{"formula": "zinc selenide (ZnSe)", "sg": "R3m", "xc": "PET-OMat-S (machine-learned potential)", "lowest optical-branch frequency at the BZ center (negative for an imaginary mode) [cm^-1]": 43.18}
{"formula": "RuNi4", "sg": "I4/m", "xc": "PET-OMat-S (machine-learned potential)", "lowest optical-branch frequency at the BZ center (negative for an imaginary mode) [cm^-1]": 189.7}
{"formula": "SrAg2Se2", "sg": "P-3m1", "xc": "vdW-DF2", "lowest optical-branch frequency at the BZ center (negative for an imaginary mode) [cm^-1]": 45.21}
{"formula": "GeSbSe3", "sg": "R-3", "xc": "SevenNet-l3i5+D3(BJ) (machine-learned potential)", "lowest optical-branch frequency at the BZ center (negative for an imaginary mode) [cm^-1]": 40.74}
{"formula": "Ta3Nb3Ir2", "sg": "Pmm2", "xc": "PBEsol", "lowest optical-branch frequency at the BZ center (negative for an imaginary mode) [cm^-1]": 94.40, "λ": 0.460, "electron MFP at 300 K [nm]": 5.080}
{"formula": "blue gold (AuIn2)", "xc": "PBEsol+SOC", "lowest optical-branch frequency at the BZ center (negative for an imaginary mode) [cm^-1]": 118.6}
{"formula": "Sc3NiGa3Ge2", "sg": "P-62m", "xc": "SevenNet-0 (machine-learned potential)", "lowest optical-branch frequency at the BZ center (negative for an imaginary mode) [cm^-1]": 78.36}
{"formula": "Pb4SeTe3", "sg": "P4/mmm", "xc": "LDA", "lowest optical-branch frequency at the BZ center (negative for an imaginary mode) [cm^-1]": -43.27}
{"formula": "Pb2ZnSSe2", "sg": "P-3m1", "case": "lattice parameters set to Pb2SnSSe2 values", "xc": "r2SCAN", "lowest optical-branch frequency at the BZ center (negative for an imaginary mode) [cm^-1]": -86.08}
{"formula": "SrP", "sg": "Immm", "case": "on the lattice of SrAs", "xc": "r2SCAN", "lowest optical-branch frequency at the BZ center (negative for an imaginary mode) [cm^-1]": 104.8}
{"formula": "InB3P2As2", "sg": "Cm", "xc": "PBEsol", "lowest optical-branch frequency at the BZ center (negative for an imaginary mode) [cm^-1]": 56.48}
{"formula": "Mg3ZnSe4", "sg": "I-42m", "xc": "r2SCAN", "lowest optical-branch frequency at the BZ center (negative for an imaginary mode) [cm^-1]": 80.91}
{"formula": "TaNbPt", "sg": "P4/nmm", "xc": "SevenNet-l3i5 (machine-learned potential)", "lowest optical-branch frequency at the BZ center (negative for an imaginary mode) [cm^-1]": 65.62}
{"formula": "Ag2CdI4", "sg": "I-42m", "case": "-1.2% biaxial strain in the (100) plane", "xc": "PBEsol", "lowest optical-branch frequency at the BZ center (negative for an imaginary mode) [cm^-1]": 31.80, "average high-frequency dielectric constant": 5.119, "n_∞ (orientational average)": 2.262}
{"formula": "Lu2Y2GaN5", "sg": "R-3m", "xc": "SevenNet-l3i5 (machine-learned potential)", "lowest optical-branch frequency at the BZ center (negative for an imaginary mode) [cm^-1]": 58.79}
{"formula": "Ru2RhAl3", "sg": "P4/mmm", "xc": "HSE06", "lowest optical-branch frequency at the BZ center (negative for an imaginary mode) [cm^-1]": 119.0}